PBE+D3(BJ) gives diarsenic triselenide [R-3m] a conventional cell volume (hexagonal axes) of 335.8 Å³ and a number of atoms in the cell of 15.